DFT results

Compound; Space group; Functional; Result
alpha-BiB3O6; C2; HSEsol; "unit cell volume (20 atoms) 226.0 Å³; volume per atom 11.30 Å³"
B20 NiSi; P213; MACE-MPA-0 (machine-learned potential); unit cell volume (Z = 4) 89.62 Å³
ScGaO3; R-3; GGA-PBEsol; "unit cell volume (hexagonal axes) 319.3 Å³; number of atoms in the cell 30; volume per atom 10.64 Å³"
Li2Mn3CrO8; C2/m; r²SCAN; "unit cell volume 276.1 Å³; number of formula units Z 2"
RbNaO; P4/nmm; r2SCAN+rVV10; unit cell volume (6 atoms) 104.5 Å³
Rb2ZrF6; P-3m1; HSE; "unit cell volume 162.9 Å³; number of formula units Z 1; volume per atom 18.10 Å³"
Ti4C3Sb; R-3m; PET-OMAD-S (machine-learned potential); unit cell volume (hexagonal axes, 24 atoms) 293.9 Å³
ZnPI; P21/m; PBEsol+D3; "unit cell volume 155.5 Å³; number of formula units Z 2"
HfZrS4; I-4m2; GGA-PBEsol; "unit cell volume 272.9 Å³; number of atoms in the cell 12"
Ga2Al4Sb3As3; C2; r2SCAN+rVV10; unit cell volume (24 atoms) 614.2 Å³
Ir5Au2Ga5; P4mm; r²SCAN; unit cell volume (12 atoms) 174.7 Å³
lillianite Pb3Bi2S6; -; vdW-DF2; unit cell volume (44 atoms) 1278 Å³